First-principles data

SnCu3O4 (space group Cm) by r²SCAN => conventional cell volume 202.4 Å³, number of atoms in the cell 16, volume per atom 12.65 Å³
marcasite RuP2 by GGA-PBE => unit cell volume (6 atoms) 88.19 Å³
α-SnO (space group P4/nmm) by vdW-DF-cx => unit cell volume (Z = 2) 71.77 Å³
Sc2TiRh3 (space group Cmmm) by GGA-PBEsol => volume of the unit cell (12 atoms) 187.3 Å³
InBiSe2 (space group R-3m) by r2SCAN+rVV10 => volume of the unit cell (hexagonal axes) 336.6 Å³, number of formula units Z 3
TaSiC2 (space group P63mc) by GGA-PBE => volume of the conventional unit cell 99.68 Å³, number of formula units Z 2, volume per atom 12.46 Å³
Hf4AlN4 (space group I4/m) by GAM => cell volume V (18 atoms) 225.8 Å³
La2CuSiN4 (space group P-1) by r²SCAN => volume of the conventional unit cell 960.6 Å³, number of atoms in the cell 64
Cu4P (space group I4/m) by LDA => unit cell volume 111.9 Å³, number of formula units Z 2
YNa3Sb2Te6 (space group C2/m) by r2SCAN+rVV10 => conventional cell volume (24 atoms) 748.6 Å³
Ti2Sn (space group P63/mmc) by GGA-PBEsol => unit-cell volume 106.2 Å³, number of atoms in the cell 6
Sn2EuP2 (space group R-3m) by r2SCAN+rVV10 => unit-cell volume (hexagonal axes) 373.1 Å³, number of formula units Z 3
CoNiCu4 (space group P3m1) by EAM (force field) => unit cell volume (Z = 1) 69.33 Å³
Sn2Ti (space group P6222) by HSE => unit cell volume (Z = 3) 184.8 Å³, volume per atom 20.53 Å³
V3Ti5Li4O16 (space group Cm) by PBE+U => unit cell volume 590.8 Å³, number of formula units Z 2, volume per atom 10.55 Å³
Al3Ni2Gd (space group P6/mmm) by r²SCAN => cell volume V (6 atoms) 95.10 Å³
Cu4Co4Pt2MnNi (space group I4/mmm) by HSE => unit cell volume (Z = 2) 315.8 Å³
InSn2SbTe5 (space group Cmc21) by rVV10 => unit cell volume 1241 Å³, number of atoms in the cell 36, volume per atom 34.46 Å³
CuCsS (space group Cmcm) by r2SCAN+rVV10 => volume of the conventional unit cell (12 atoms) 391.4 Å³
TaHf2AlO8 (space group P2) by r²SCAN => unit cell volume 133.2 Å³, number of formula units Z 1
SrOHI (space group C2/m) by r²SCAN => unit-cell volume 383.8 Å³, number of atoms in the cell 16
TiSnBa2O6 (space group P4/mmm) by CHGNet 0.3.0 (machine-learned potential) => volume of the unit cell 139.3 Å³, number of formula units Z 1, volume per atom 13.93 Å³
BiInS (space group C2/m) by PET-OMat-S+D3(BJ) (machine-learned potential) => conventional cell volume 344.0 Å³, number of formula units Z 4, volume per atom 28.67 Å³
CoOs3V4 (space group P4/mmm) by SevenNet-0 (machine-learned potential) => volume of the conventional unit cell 107.2 Å³, number of formula units Z 1
Na6Si3OS8 (space group P21/c) by r2SCAN+rVV10 => cell volume 1537 Å³, number of atoms in the cell 72
L12 PtNi3 (space group Pm-3m) by r²SCAN => conventional cell volume (Z = 1) 47.56 Å³, volume per atom 11.89 Å³
TiSiO4 (space group Cmmm) by N12 => volume of the conventional unit cell 107.2 Å³, number of formula units Z 2
AlCo4P3 (space group Pc) by r²SCAN => volume of the conventional unit cell 183.7 Å³, number of atoms in the cell 16
HfMoN2 (space group P-3m1) by GGA-PBE => unit cell volume 44.02 Å³, number of formula units Z 1, volume per atom 11.00 Å³
BeWN2 (space group R3m) by r2SCANh => unit cell volume (hexagonal axes, Z = 3) 105.6 Å³
VAg3LiO4 (space group C2/m) by r2SCAN+rVV10 => cell volume V 495.7 Å³, number of atoms in the cell 36, volume per atom 13.77 Å³
beta′-ZnAg by PET-OMAD-S (machine-learned potential) => conventional cell volume 30.23 Å³, number of atoms in the cell 2, volume per atom 15.11 Å³